Calculated properties

Task: estimate the r2SCAN+rVV10 result for Bi₅SnMn₂La (R3m) (remark: the magnetic order is undecided).
Answer: magnetic moment 0.39 μB/atom

Task: estimate the r2SCAN meta-GGA result for InY₂La₈ (C2/m).
Answer: magnetic moment 0.00 μB/atom

Q: What does r2SCAN+U give for Cu3VO4 (I-42m)?
A: The magnetic moment is 0.00 μB/atom.

Q: What does r2SCAN+rVV10 give for MnAcCsS₄ (P2₁/m)?
A: The magnetic moment is 0.00 μB/atom.

Q: What does r2SCAN meta-GGA give for ZnCrHf₂ (P4/mmm)?
A: The magnetic moment is 0.37 μB/atom.

Task: estimate the r2SCAN+U result for Cr₂P₃O₁₂ (R3̄).
Answer: magnetic moment 0.18 μB/atom

Task: estimate the r2SCAN+rVV10 result for Fe5S8 (P2).
Answer: magnetic moment 0.29 μB/atom

Q: What does WC give for CoTi (P4/mmm) (on the lattice of TiIr)?
A: The magnetic moment is 0.00 μB/atom.

Task: estimate the r2SCAN meta-GGA result for RhAcSi₃ (Cmmm).
Answer: magnetic moment 0.00 μB/atom

Task: estimate the r2SCAN meta-GGA result for ScZrZnIn (Pmmm).
Answer: magnetic moment 0.00 μB/atom

Task: estimate the r2SCAN+rVV10 result for zirconium dicarbonate (Zr(CO₃)₂) (Fdd2).
Answer: magnetic moment 0.00 μB/atom

Q: What does r2SCAN+U give for NpNaCsF₆ (P3̄1c)?
A: The magnetic moment is 0.33 μB/atom.